MoRh₂Ga (I4/mmm) by DFT-PBEsol → cell volume (Z = 2) 111.9 Å³
Sr2TiSnO6 (P4/mmm) by DFT-PBEsol → cell volume V 126.2 Å³, number of formula units Z 1